Simulation summary

formula & space group & system & method & remark & result & lab value \\
\hline
Na2BaCe2As4 & R-3m & (0001) surface & r2SCAN+rVV10 & - & surface energy γ 0.3 J m-2 & - \\
HfZr3C4 & P4/mmm & - & BLYP & - & formation energy per atom -1.0 eV atom⁻¹ & - \\
HfSiC2 & #160 & - & PET-OMat-S (machine-learned potential) & doubtful: the cell is unstable against strain in DFT & elastic tensor component C44 20.20 GPa; νH 0.350 & - \\
CsScHfO4 & #2 & gap: HSE06, wavelength: 589, thickness: 500 & r2SCAN with independent particles and HSE06's gap & - & independent-particle electronic dielectric constant 3.31 & - \\
Cs2TlAlCl6 & #225 & - & r2SCAN+rVV10 & - & volumetric mass density 3.89 g/cm³; energy of cohesion 3.53 eV atom⁻¹ & - \\
TiPt2 & #65 & - & EAM (force field) & - & shear modulus (VRH average) 42.71 GPa; Young's modulus E in the Hill approximation 119.6 GPa; νH 0.400; aggregate compressional wave velocity VP 4.075 km/s; polycrystalline shear wave velocity 1.661 km/s; Debye temperature from elastic wave velocities 223.8 K & - \\
InGa2Al2As5(010) surface & #8 & 6.2 Å thick film & PBE & - & average nearest-neighbor distance 2.493 Å; slab thickness d between the centres of the outermost atoms 4.792 Å; shortest interatomic distance 2.451 Å & - \\
BaCaMo2O8 & #15 & - & HSE06 & - & calculated bandgap 6.0 eV & - \\
KReN2 & #166 & - & r2SCAN+rVV10 & - & volumetric mass density 8.85 g/cm³; energy of cohesion 5.00 eV atom⁻¹ & - \\
Hg2TeS & P-4m2 & - & LDA & - & mixing enthalpy with respect to F-43m HgTe and F-43m HgS 30.93 meV atom⁻¹ & - \\
B1 yttrium nitride & - & neutral Y vacancy, cell size N_atoms = 32 & PBE & - & mean radial displacement of the defect's first coordination shell (positive outward) 0.173 Å; displacement d_max of the most displaced host atom 0.173 Å & - \\
IrAs2 (iridium diarsenide) & #205 & - & PBE & - & volumetric mass density 10.47 g/cm³; energy relative to the most stable decomposition products 172 meV atom⁻¹; energy of cohesion 4.72 eV atom⁻¹; density of states at the Fermi level 0.93 per eV per atom & IrAs2 (arsenopyrite, P21/c): density = 10.92 g/cm³ (298 K) \\
MoTaW2 & #123 & - & EAM (force field) & - & frequency of the lowest Γ-point optical mode (negative values denote imaginary frequencies) 125.3 cm⁻¹ & - \\
GdIr4B4 & #86 & - & PBEsol & - & average linear CTE at room temperature from full quasi-harmonic PBEsol calculations 5.6 10⁻⁶/K; fraction of the positive thermal expansion canceled by negative-Grüneisen modes at room temperature (PBEsol) 0.0 % & - \\
Ca2Bi & I4/mmm & - & revTPSS & - & formation energy per atom -0.8 eV atom⁻¹ & - \\
KPbF3 & #36 & - & PBE0 & - & calculated bandgap 5.5 eV & - \\
α-ThSi2-type lanthanum disilicide & - & - & PET-OMAD-S (machine-learned potential) & - & average volume per atom 21 Å3/atom & - \\
Ca2GeI6 & #148 & - & the Bethe-Salpeter equation (on r2SCAN's bands) & - & lowest singlet exciton binding energy from the Bethe–Salpeter equation 0.742 eV; energy offset ΔE of the lowest optically bright exciton from the lowest singlet state 0.000 meV; total oscillator strength of the lowest bright exciton 5.40 per nm³; oscillator strength of the first bright exciton along its strongest polarization direction 8.1 per nm³; energy of the lowest singlet exciton relative to the lowest triplet 662.7 meV & - \\
Y4PtTe3 & Pm-3m & - & r2SCAN+rVV10 & - & width of the hyperbolic energy window 0.00 eV; CIELAB chroma 30; L* colour parameter 52; redness (a*) 15; b* component in CIE L*a*b* color space -25; minimum plasma energy over polarizations 3.42 eV & - \\
TlAgSnTe2 & C2/m & - & r2SCAN+rVV10 & - & magnetic moment per atom 0.0 μ_B/atom & - \\
rock-salt titanium nitride & #225 & uniaxially strained by -0.75% along [111] & PBEsol & - & a-axis lattice constant 4.199 Å; volumetric mass density 5.551 g/cm³; average nearest-neighbor distance 2.100 Å; minimum first-shell distance around Ti 2.100 Å; first-shell Ti bond distance (max.) 2.100 Å; average transverse strain 0.199 % & unstrained TiN (NaCl type (B1), Fm-3m): a = 4.225 Å; unstrained TiN (face-centred cubic, Fm-3m): density = 5.4 g/cm³ (298 K) \\
HgIBr (mercury(II) bromide iodide) & #4 & - & r2SCAN+rVV10 & - & bulk modulus B 12 GPa & - \\
NbSb2S2 & P-6m2 & - & r2SCAN & - & width of the hyperbolic energy window 0.14 eV; CIELAB chroma 1; L* colour parameter 78; redness (a*) 1; b* component in CIE L*a*b* color space 0.00; minimum plasma energy over polarizations 3.67 eV & - \\
Ba3Pd2Bi2S & #63 & - & r2SCAN, from the Fermi surface & - & ⟨ħω_p⟩ 2.16 eV & - \\
Mn7O8 & #111 & - & r2SCAN+U & - & volumetric mass density 4.12 g/cm³ & - \\
Sb2Se3 & Pnma & sheet, 1 layer & PET-OMAD-S+D3(BJ) (machine-learned potential) & - & energy of cleavage 0.9 J m-2 & - \\
D022 niobium trialuminide & - & +2% uniaxial deformation along [110], cell otherwise fixed & PBE & - & electronic density of states near the Fermi level (within about 0.2 eV) 0.137 states/eV per atom; E_strained − E_unstrained 5.733 meV atom⁻¹; uniaxial stress σ (positive in tension) 5.577 GPa & - \\
InAl3P2As2 & #115 & - & PBE+D3(BJ) & - & calculated direct band gap 1.304 eV & - \\
NaBaCuO3 & #10 & - & r2SCAN+rVV10 with independent particles and HSE06's gap, where absorption reaches 1 per μm & by direct transitions alone, 0.07 eV above the indirect gap & photon energy at α = 1 × 10⁴ cm⁻¹ 2.58 eV & - \\
KYP2S6 & #4 & - & r2SCAN & - & formation energy per atom -1.1 eV atom⁻¹ & - \\
Sr2RhOsO6 & #87 & - & r2SCAN & - & average volume per atom 12 Å3/atom & - \\
CsPdF3 & #221 & - & PBE & - & volumetric mass density 5.68 g/cm³; energy relative to the most stable decomposition products 86 meV atom⁻¹; energy of cohesion 3.43 eV atom⁻¹ & - \\